Within HSE06, arsenic substituting for antimony in Ca₆NiSb₂ (P6̄2m) (1 in 12) is found to have an electronic density of states near the Fermi level (within about 0.4 eV) of 0.479 states/eV per atom.

Co2Ni3Pt5Cu6 (P1) (P1 order with 47% unlike pairs) was studied in HSE06, where its electronic density of states near the Fermi level (within about 0.4 eV) equals 0.334 states/eV per atom, its electron spin polarization in an energy window around EF equals -15.53 % and its largest local magnetic moment (spin contribution) equals 2.399 μ_B.

Mn2C (Pnnm) was studied in r2SCAN+rVV10, where its electronic density of states near the Fermi level (within about 0.4 eV) equals 0.435 states/eV per atom, its electron spin polarization in an energy window around EF equals -15.57 % and its largest local magnetic moment (spin contribution) equals 2.642 μ_B.

Within r²SCAN, HgInGa₄Se₈ (P4̄2m) is found to have an electronic density of states near the Fermi level (within about 0.4 eV) of 0.277 states/eV per atom.

La₂CuZnSi₂ (Amm2) was studied in r²SCAN, where its electronic density of states near the Fermi level (within about 0.4 eV) equals 0.608 states/eV per atom.

Within LDA, molybdenum substituting for iron in FeCo₂AlC (P2/m) (1 in 6) is found to have an electronic density of states near the Fermi level (within about 0.4 eV) of 1.009 states/eV per atom, an electron spin polarization in an energy window around EF of -18.11 %, a total magnetic moment per cell of 5.849 μ_B and a largest local magnetic moment (spin contribution) of 0.490 μ_B.

Within HSE06, antimony substituting for sulfur (site 1 of 2) in CsCoS₂ (Immm) (1 in 16) (remark: doubtful: the cell isn't fully relaxed) is found to have an electronic density of states near the Fermi level (within about 0.4 eV) of 0.020 states/eV per atom, a total magnetic moment per cell of 27 μ_B and a largest local magnetic moment (spin contribution) of 2.752 μ_B.

Within HSE06, Sc₄CSeS₂ (P1̄) (+1.2% biaxial strain in the (001) plane) is found to have an electronic density of states near the Fermi level (within about 0.4 eV) of 0.258 states/eV per atom, an energy difference ΔE with respect to the unstrained lattice of 3.370 meV/atom and a mean in-plane stress σ∥ (positive = tensile) of 2.595 GPa.

Within LDA, BaMg₂Au₃ (P4/mmm) is found to have an electronic density of states near the Fermi level (within about 0.4 eV) of 0.433 states/eV per atom.

Within r²SCAN, TaTi (Pmma) (2 + 2 superlattice) is found to have an electronic density of states near the Fermi level (within about 0.4 eV) of 1.182 states/eV per atom.

Titanium substituting for ytterbium in NaCl-type YbAs (1 in 16) was studied in r²SCAN (remark: doubtful), where its electronic density of states near the Fermi level (within about 0.4 eV) equals 4.912 states/eV per atom.

AuSn₃Te₄ (R3m) was studied in HSE06, where its electronic density of states near the Fermi level (within about 0.4 eV) equals 0.330 states/eV per atom.

Within r²SCAN, strontium substituting for potassium (12-fold site) in K₈Na₃Tl₁₃ (R3̄m) (1 in 8) is found to have an electronic density of states near the Fermi level (within about 0.4 eV) of 0.237 states/eV per atom.

PdAu3In3Sn3 (P3m1) was studied in r²SCAN (remark: doubtful), where its electronic density of states near the Fermi level (within about 0.4 eV) equals 0.309 states/eV per atom.

Within HSE06, magnesium substituting for aluminum in gamma-TiAl (P4/mmm) (25% Mg) is found to have an electronic density of states near the Fermi level (within about 0.4 eV) of 0.650 states/eV per atom.

Gallium substituting for tin in Au₄In₂SnSb (I4/mmm) (1 in 4) was studied in r2SCAN+SOC (remark: doubtful), where its electronic density of states near the Fermi level (within about 0.4 eV) equals 0.361 states/eV per atom.